DFT results

With GGA-PBEsol, we obtain for Li₂HgCl₄ (space group I4̄2m, no. 121) an enthalpy of formation of -1.33 eV atom⁻¹.

Calculations on a 2D slab of 3R-tungsten disulphide (space group R3m, no. 160) (2 layers) with PET-MAD-S 1.6+D3(BJ) (machine-learned potential) yield an energy of cleavage of 0.54 J m⁻².

With r²SCAN+U, we obtain for NiFeO(PO₄) (space group C2/c, no. 15) a net spin moment of 0.00 μB per atom.

Calculations on Mg₃Al₂N₄ (space group C2/c, no. 15) (+3% biaxial strain in the (100) plane) with GLLB-SC yield a directionally averaged hole effective mass (harmonic mean) of 0.772 m_e.

With r²SCAN+D3(BJ), we obtain for a sheet of TaWMoS6 (space group Cm) (1 layer) an energy of cleavage of 0.48 J m⁻².

Calculations on sodium manganese(III) oxide (NaMnO₂) (space group Cmcm, no. 63) with r²SCAN+rVV10 yield a calculated minimum direct band gap of 2.38 eV.

Experimentally, NaBr (Fm-3m) has a density of 3.2 g/cm³ (NaCl structure) and a cohesive energy of 2.95 eV per atom. With r²SCAN, we obtain for rock-salt NaBr (space group Fm-3m) a ρ of 3.25 g cm⁻³ and a cohesive energy of 3.01 eV atom⁻¹.

Calculations on a sheet of Bi2Te3 (space group R-3m) (3 layers) with PET-OMAD-S+D3(BJ) (machine-learned potential) yield an energy of cleavage of 0.71 J m⁻².

With RPBE, we obtain for LiAlC (space group Pnma, no. 62) (compare: mixture) a DFT-RPBE band gap energy Eg of 0.93 eV.

Calculations on GdScWO6 (space group P321) with r²SCAN+U yield a ρ of 7.00 g cm⁻³ and an energy above the convex hull of competing phases of 86 meV atom⁻¹.

With PET-MAD, on a structure that it relaxed and DFT didn't, we obtain for the (10-10) surface of Pt2SnSb (space group P-6m2) an E_ads(C) (MLIP relaxation and energy) of 3.93 eV, an adsorption energy E_ads of CH₃ (structure optimized and energy computed with a machine-learning interatomic potential) of 0.38 eV and a ΔE_C* − ΔE_CH₃* (ML potential, structure optimized with the same potential) of 3.56 eV.

With r²SCAN, we obtain for GdMnB₂ (space group Pnma, no. 62) a shear elastic modulus of 105 GPa and a Young modulus of 244 GPa.

Calculations on RbLuHfO₄ (space group R3m, no. 160) with HSEsol yield a net spin moment of 0.00 μB per atom.

With Boltzmann equation in r²SCAN, we obtain for Rb₂ThO₃ (space group C2/m, no. 12) (temperature: 300) an average lattice thermal conductivity at 300 K from the Boltzmann transport equation with r2SCAN of 1.41 W m⁻¹ K⁻¹.

With r²SCAN+U, we obtain for NaCdMoF6 (space group P-31c) a ρ of 4.45 g cm⁻³ and an energy above the convex hull of competing phases of 35 meV atom⁻¹.

With PET-OMAD-S+D3(BJ) (machine-learned potential), we obtain for a 2D slab of Mo₃S₅Se (space group Cm, no. 8) (1 layer) an energy of cleavage of 0.88 J m⁻².

Calculations on beta-strontium dibromide (space group Fm3̄m, no. 225) with GGA-PBEsol yield a calculated smallest direct gap of 4.329 eV.

With r²SCAN, we obtain for KIn₂F₇ (space group Cmmm, no. 65) a high-frequency dielectric constant ε∞ of 2.20, a lowest zone-centre optical mode frequency of 54 cm^-1 and a maximum phonon frequency ω_max at Γ (with NAC) of 611 cm^-1.

Experimentally, Cs3Bi (Fm-3m) has a band gap of 0.55 eV (β). With HSE, we obtain for caesium bismuthide (Cs₃Bi) (space group Fm3̄m, no. 225) a calculated band gap of 0.93 eV.

With GGA-PBEsol, we obtain for B2 PdCu (+2% uniaxial strain along [110]) a ρ of 10.80 g cm⁻³, a mean nearest-neighbour (NN) spacing of 2.560 angstrom, a shortest center-to-vertex distance in the Cu coordination polyhedron of 2.560 angstrom, a maximum first-shell bond length around copper of 2.582 angstrom and an average lateral strain of -0.709 %.

Calculations on TlBiF₄ (space group R3̄m, no. 166) with r²SCAN yield an atomic volume of 18.3 A^3/atom.

With r²SCAN+U, we obtain for PdVF₇ (space group Cm, no. 8) a highest magnetic moment on any atom of 1.28 Bohr magnetons, a saturation magnetic polarisation Js of 0.00 T and an energetic preference for ferromagnetism over the lowest-lying alternative ordering of -125.8 meV per magnetic atom.

Calculations on SrPdZn (space group Pnma, no. 62) with r²SCAN, from the optical spectrum yield a plasma frequency of the Drude term of 4.28 eV.

With PET-OMAD-S (machine-learned potential), we obtain for ordered CdS₀.₅Te₀.₅ (space group P3m1, no. 156) a lowest optical phonon frequency at Γ (imaginary shown as negative) of 28.04 cm^-1.